Computed values

We ran DFT-r2SCAN on TiW8 in I4/mmm and found that its NN W–W separation is 2.71 Å and its Ti–W nearest-neighbor distance is 2.76 Å.